{"compound": "CaPbF4", "space_group": "R-3m, rhombohedral", "method": "WC", "unit cell volume (hexagonal axes, Z = 3) [Å³]": 271.4}
{"compound": "RbBiO2", "space_group": "R-3m, rhombohedral", "method": "PBE", "cell volume (hexagonal axes) [Å³]": 229.6, "number of atoms in the cell": 12}
{"compound": "KRhS2", "space_group": "P-3m1, trigonal", "method": "PET-OMat-S (machine-learned potential)", "unit cell volume (4 atoms) [Å³]": 82.48}
{"compound": "Er4UC4", "space_group": "C2/m", "method": "r2SCAN", "cell volume [Å³]": 314.5, "number of formula units Z": 2, "volume per atom [Å³]": 17.47}
{"compound": "KNaNb2O6", "space_group": "Amm2, orthorhombic", "method": "PBEsol", "volume of the unit cell (20 atoms) [Å³]": 251.6}
{"compound": "BaGe2", "space_group": "Cmmm, orthorhombic", "method": "PET-OMAD-S (machine-learned potential)", "unit cell volume [Å³]": 164.9, "number of formula units Z": 2}
{"compound": "ScIr6Si4", "space_group": "P-6m2, hexagonal", "method": "r2SCAN", "volume of the unit cell (11 atoms) [Å³]": 158.3}
{"compound": "Ag9Te4", "space_group": "I4122", "method": "r²SCAN+rVV10", "conventional cell volume [Å³]": 1183, "number of formula units Z": 4}
{"compound": "Sr2Mg6Sn3", "space_group": "P-62m, hexagonal", "method": "r2SCAN", "cell volume V (Z = 1) [Å³]": 310.2}
{"compound": "Ga3Al2BAs6", "space_group": "Cm", "method": "SOGGA11", "cell volume [Å³]": 507.8, "number of formula units Z": 2}
{"compound": "Al2AsP", "space_group": "Pna21, orthorhombic", "method": "r²SCAN+rVV10", "cell volume V [Å³]": 344.8, "number of formula units Z": 4}
{"compound": "NaBO2", "space_group": "Pnma, orthorhombic", "method": "r2SCAN", "unit cell volume (Z = 4) [Å³]": 205.8}
{"compound": "demicheleite-(Cl) (BiSCl)", "space_group": "Pnma, orthorhombic", "method": "r²SCAN+D4", "volume of the unit cell (Z = 4) [Å³]": 313.1}
{"compound": "Y16Al15RuO48", "space_group": "P-1, triclinic", "method": "r²SCAN0", "volume of the conventional unit cell [Å³]": 808.8, "number of formula units Z": 1}
{"compound": "wurtzite GaAs", "space_group": "P63mc", "method": "PBE+D3(BJ)", "unit-cell volume [Å³]": 92.67, "number of formula units Z": 2}
{"compound": "C26H16", "space_group": "P-1, triclinic", "method": "r²SCAN+D3(BJ)", "unit cell volume [Å³]": 747.6, "number of atoms in the cell": 84}
{"compound": "MnCo3", "space_group": "Pm-3m, cubic", "method": "PBEsol", "unit cell volume (4 atoms) [Å³]": 40.56, "volume per atom [Å³]": 10.14}
{"compound": "IrAsTe", "space_group": "P213", "method": "r²SCAN+D4", "volume of the conventional unit cell (12 atoms) [Å³]": 236.3}
{"compound": "NaCdP", "space_group": "P63mc", "method": "PBE+D3(BJ)", "conventional cell volume (6 atoms) [Å³]": 145.7, "volume per atom [Å³]": 24.28}
{"compound": "Y2PtGe6", "space_group": "Amm2, orthorhombic", "method": "r2SCAN", "volume of the conventional unit cell (18 atoms) [Å³]": 362.3}
{"compound": "Sc4IrAg2Zn", "space_group": "R-3m", "method": "PBEsol", "volume of the conventional unit cell (hexagonal axes) [Å³]": 436.3, "number of formula units Z": 3}
{"compound": "Ni3Fe", "space_group": "I4/mmm", "method": "MEAM (force field)", "volume of the conventional unit cell (8 atoms) [Å³]": 89.92}
{"compound": "Zn3SnSb3", "space_group": "R-3, rhombohedral", "method": "r²SCAN+rVV10", "unit cell volume (hexagonal axes) [Å³]": 1068, "number of atoms in the cell": 42, "volume per atom [Å³]": 25.43}
{"compound": "Tl2CuBeCl6", "space_group": "P21/m, monoclinic", "method": "r²SCAN+rVV10", "cell volume (Z = 2) [Å³]": 501.0}
{"compound": "TaCr2InB4", "space_group": "Pmmm, orthorhombic", "method": "r2SCAN", "cell volume [Å³]": 81.53, "number of formula units Z": 1, "volume per atom [Å³]": 10.19}
{"compound": "BeCu2SnTe4", "space_group": "I-4", "method": "r2SCAN", "unit cell volume (16 atoms) [Å³]": 433.0}
{"compound": "rock-salt PbSe", "method": "PBEsol", "unit cell volume (Z = 4) [Å³]": 227.2, "volume per atom [Å³]": 28.40}
{"compound": "Al2Se2Te", "space_group": "R3m, rhombohedral", "method": "rev-vdW-DF2", "conventional cell volume (hexagonal axes, 15 atoms) [Å³]": 358.7}
{"compound": "Ba3Gd2P4S16", "space_group": "Pbcn, orthorhombic", "method": "vdW-DF2", "volume of the conventional unit cell [Å³]": 2731, "number of formula units Z": 4}
{"compound": "L12 PtFe3", "method": "PBE", "conventional cell volume [Å³]": 52.55, "number of atoms in the cell": 4, "volume per atom [Å³]": 13.14}
{"compound": "Hf6OsSb2", "space_group": "P-62m, hexagonal", "method": "r2SCAN", "volume of the conventional unit cell (Z = 1) [Å³]": 190.1, "volume per atom [Å³]": 21.12}
{"compound": "zinc-blende SiGe", "space_group": "F-43m", "method": "SevenNet-0 (machine-learned potential)", "volume of the unit cell [Å³]": 175.3, "number of atoms in the cell": 8}